Computed values

Calculations on BaRuO5 (R-3c, #167) with r2SCAN yield an electron Fröhlich parameter α_e of 4.74, an electron polaron binding energy of 193 meV, a hole Fröhlich parameter α_h of 5.17, a polaron binding energy E_p (holes) of 217 meV and a mean LO phonon frequency ω_LO of 38 meV.
Calculations on thortveitite-type Sc2Ge2O7 (C2/m, #12) with r2SCAN yield an electron Fröhlich parameter α_e of 8.17 and a mean LO phonon frequency ω_LO of 42 meV.
Calculations on RbAg3S2 (C2/m, #12) with r2SCAN yield an electron Fröhlich parameter α_e of 1.04, an electron polaron binding energy of 21 meV, an electron-polaron mass m_pol of 0.28 m₀, a hole Fröhlich parameter α_h of 2.35, a polaron binding energy E_p (holes) of 46 meV and a polaronic hole mass of 1.7 m₀.
Calculations on Ba2LaInSe5 (Cmc21) with r²SCAN+rVV10 and r²SCAN yield an electron Fröhlich parameter α_e of 1.16, an electron polaron binding energy of 25 meV, an electron-polaron mass m_pol of 0.30 m₀ and a mean LO phonon frequency ω_LO of 21 meV.
With r2SCAN, we obtain for SrRh2(P2O7)2 (P-1, #2) an electron Fröhlich parameter α_e of 3.78, an electron polaron binding energy of 199 meV, an electron-polaron mass m_pol of 4.6 m₀, a hole Fröhlich parameter α_h of 5.37, a polaron binding energy E_p (holes) of 301 meV and a mean LO phonon frequency ω_LO of 51 meV.
Calculations on BaGa2SiS6 (P1, #1) with r2SCAN yield an electron Fröhlich parameter α_e of 2.12, an electron polaron binding energy of 50 meV, an electron-polaron mass m_pol of 0.74 m₀ and a mean LO phonon frequency ω_LO of 23 meV.